First-principles data

| compound | space group | theory | result |
|---|---|---|---|
| YCu2AlGe | I4mm | r2SCAN meta-GGA | energy above the hull (EAH) 74 meV/atom; cohesive energy 4.38 eV/atom; Fermi-level density of states 0.30 per eV per atom; bare electronic specific heat coefficient γ 3.60 mJ/(mol K²); density 6.21 g/cm3 |
| CaCo2CP | Cmcm, No. 63 | r2SCAN meta-GGA | energy above the hull (EAH) 120 meV/atom; cohesive energy 4.94 eV/atom; Fermi-level density of states 0.32 per eV per atom; bare electronic specific heat coefficient γ 3.80 mJ/(mol K²); density 5.35 g/cm3 |
| La6CoRu2Au | R3 | r2SCAN meta-GGA | energy above the hull (EAH) 128 meV/atom; cohesive energy 4.70 eV/atom; Fermi-level density of states 0.55 per eV per atom; bare electronic specific heat coefficient γ 12.9 mJ/(mol K²); density 7.30 g/cm3; DFT+SOC formation energy -0.271 eV/atom |
| Zr4NbRh3 | P4/mmm, No. 123 | r2SCAN meta-GGA | energy above the hull (EAH) 50 meV/atom; cohesive energy 6.30 eV/atom; Fermi-level density of states 0.75 per eV per atom; bare electronic specific heat coefficient γ 14.16 mJ/(mol K²); density 8.71 g/cm3 |
| ScNi2Ga | P63/mmc, No. 194 | r2SCAN meta-GGA | energy above the hull (EAH) 19 meV/atom; cohesive energy 4.61 eV/atom; Fermi-level density of states 0.71 per eV per atom; bare electronic specific heat coefficient γ 6.72 mJ/(mol K²); density 6.76 g/cm3 |
| LaSc3Pt2 | Pmc21, No. 26 | r2SCAN meta-GGA | energy above the hull (EAH) 24 meV/atom; cohesive energy 5.56 eV/atom; Fermi-level density of states 0.59 per eV per atom; bare electronic specific heat coefficient γ 8.28 mJ/(mol K²); density 8.20 g/cm3; DFT+SOC formation energy -0.990 eV/atom |
| BaPd4Sn4 | I4/m, No. 87 | r2SCAN meta-GGA | energy above the hull (EAH) 49 meV/atom; cohesive energy 4.09 eV/atom; Fermi-level density of states 0.23 per eV per atom; bare electronic specific heat coefficient γ 4.95 mJ/(mol K²); density 7.94 g/cm3; DFT+SOC formation energy -0.587 eV/atom |
| ZrIr | Pnma, No. 62 | r2SCAN meta-GGA | energy above the hull (EAH) 19 meV/atom; cohesive energy 7.36 eV/atom; Fermi-level density of states 0.51 per eV per atom; bare electronic specific heat coefficient γ 2.38 mJ/(mol K²); density 12.82 g/cm3; DFT+SOC formation energy -0.941 eV/atom |